ThNiSi in I41md
functional: DFT (r2SCAN)
optical reflectivity R at 450 nm: 49 %
optical reflectivity R at 550 nm: 53 %
optical reflectivity R at 633 nm: 51 %
optical reflectivity R at 650 nm: 51 %